When C23H11F5Se2S2 (space group P-1) is calculated with r2SCAN+D3(BJ), the ΔH_f is -0.19 eV per atom.

When Ca12Co7ScO24 (space group C2) is calculated with r2SCAN+U shifted to the HSE06 gap, the RI (long-wavelength limit) is 2.15, the electronic contribution to the dielectric constant is 4.64, the index of refraction at 589 nm is 2.54, the long-wavelength birefringence is 0.223, the birefringence value (Δn) at λ = 589 nm is 0.431 and the direct absorption onset at α = 1 μm⁻¹ is 2.13 eV.

When tetragonal CCOC (Ca2CuO2Cl2) (space group I4/mmm) is calculated with r2SCAN meta-GGA, the average on-site force constant of Ca is 86 N/m, the average on-site force constant of Cu is 252 N/m, the average on-site force constant of O is 160 N/m and the average on-site force constant of Cl is 54 N/m.

We ran PBEsol+DMFT on hexagonal Ag3Ru (space group P-6m2) (in the RuRh3 lattice) and found that its max. long-lived d moment (PM state) is 0.448 μB, its largest instantaneous d-shell magnetic moment is 1.592 μB and its mass enhancement factor is 1.431.

We ran r2SCAN meta-GGA on the (001) facet of triclinic Hf3Y4O12 (space group P-1) (terminated by 2 O over Hf) and found that its E − E_VBM of occupied surface states is 0.57 eV and its scalar surface stress ½ Tr f (positive if tensile) is -1.6 N/m.

When trigonal PtZr2S2Se4 (space group P3m1) is calculated with rVV10 (remark: without LO-TO splitting), the highest-frequency Γ mode without LO–TO splitting is 299 cm⁻¹.

When the (110) facet of orthorhombic RuFeSi4 (space group Cmce) (non-spin-polarized) is calculated with r2SCAN meta-GGA, the surface energy per unit area is 1.73 J/m2.

We ran HSE06 hybrid DFT on the point defect V_Ag in monoclinic silver(I) permanganate (AgMnO4) (space group P2_1/c) and found that its (0/1-) charge transition level above the VBM is 0.18 eV and its (0/1-) charge transition level below the CBM is 1.26 eV.

We ran r2SCAN meta-GGA on tetragonal AgMnCaP (space group P4/nmm) and found that its net magnetic moment μ is 0.00 μB/atom.

When monoclinic Pt2Ir4Rh3 (space group C2/m) is calculated with r2SCAN meta-GGA, the ΔH_f is -0.01 eV per atom.

We ran r2SCAN meta-GGA on Sr3Cu2In3 (space group C2/m) and found that its average partial charge on strontium by Bader partitioning is 1.31 e, its average partial charge on copper by Bader partitioning is -0.65 e and its average partial charge on indium by Bader partitioning is -0.88 e.

When tetragonal CuCoHf2 (space group P4/mmm) is calculated with r2SCAN meta-GGA, the volume is 16.3 Å³/atom.